Computed values

Q: What does r2SCAN+rVV10 give for rhombohedral BaYb4Te5 (R-3m, #166)?
A: The total spin moment is 0.00 μB/formula unit.

Task: estimate the r2SCAN+rVV10+SOC result for VMoS2Se2 (P-6m2).
Answer: total spin moment 0.95 μB/formula unit

Task: estimate the DFT (PBEsol) result for tetragonal ScZr2In (I4/mmm, #139).
Answer: total spin moment 0.00 μB/formula unit

Task: estimate the B3LYP result for rhombohedral BiFeO3 (R3c, #161) (remark: in its own antiferromagnetic order).
Answer: total spin moment 0.00 μB/formula unit

Task: estimate the r2SCAN meta-GGA result for VCoGa (P63/mmc).
Answer: total spin moment 0.00 μB/formula unit

Task: estimate the DFT (PBE) result for tetragonal Nd2PdO4 (I4/mmm, #139) (remark: doubtful; other calculations of this phase find no net moment).
Answer: total spin moment 6.18 μB/formula unit

Task: estimate the r2SCAN meta-GGA result for monoclinic Sr2SnS4 (P2_1/m, #11).
Answer: total spin moment 0.00 μB/formula unit

Q: What does r2SCAN meta-GGA give for trigonal AgPuF6 (P-31c, #163)?
A: The total spin moment is 3.00 μB/formula unit.

Q: What does r2SCAN meta-GGA give for orthorhombic Ba3SrO3 (Pmmn, #59)?
A: The total spin moment is 0.00 μB/formula unit.

Q: What does DFT (PBEsol) give for monoclinic NiCu (C2/m, #12)?
A: The total spin moment is 0.23 μB/formula unit.

Q: What does r2SCAN meta-GGA give for orthorhombic Rb2Ni6O7 (Pnnm, #58)?
A: The total spin moment is 0.00 μB/formula unit.

Task: estimate the r2SCAN meta-GGA result for Y2Fe9Si8 (R-3m).
Answer: total spin moment 0.00 μB/formula unit

Q: What does r2SCAN+rVV10 give for orthorhombic CsHgScTe3 (Cmcm, #63)?
A: The total spin moment is 0.00 μB/formula unit.

Q: What does r2SCAN meta-GGA give for tetragonal TaVAl6 (P4/mmm, #123)?
A: The total spin moment is 0.00 μB/formula unit.

Q: What does r2SCAN+rVV10 give for Cu3In2Ga3P2S6 (P-4m2)?
A: The total spin moment is 0.00 μB/formula unit.

Task: estimate the DFT (PBEsol) result for Fe5NiPt6 (Immm) (remark: not the ground state).
Answer: total spin moment 17.35 μB/formula unit

Q: What does r2SCAN meta-GGA give for orthorhombic Ca3GeS5 (Cmc2_1, #36)?
A: The total spin moment is 0.00 μB/formula unit.

Task: estimate the DFT (PBE) result for orthorhombic Fe8Co5Pd3 (Cmm2, #35) (remark: another spin order may be lower).
Answer: total spin moment 32.08 μB/formula unit

Task: estimate the r2SCAN meta-GGA result for monoclinic RbV4O10 (C2/m, #12) (remark: the magnetic order is undecided).
Answer: total spin moment 0.00 μB/formula unit

Q: What does r2SCAN meta-GGA give for L10 MnPt?
A: The total spin moment is 0.00 μB/formula unit.

Task: estimate the HSE06 hybrid DFT result for orthorhombic SrCu2GeSe4 (Ama2, #40).
Answer: total spin moment 0.00 μB/formula unit

Q: What does r2SCAN meta-GGA give for hexagonal ZrNiGa (P-62m, #189)?
A: The total spin moment is 0.00 μB/formula unit.

Q: What does DFT (PBE) give for trigonal AgCrTeO6 (P312, #149)?
A: The total spin moment is 1.00 μB/formula unit.

Task: estimate the r2SCAN meta-GGA result for Ba2NiAs2O8 (C2/m) (remark: another spin order may be lower).
Answer: total spin moment 2.00 μB/formula unit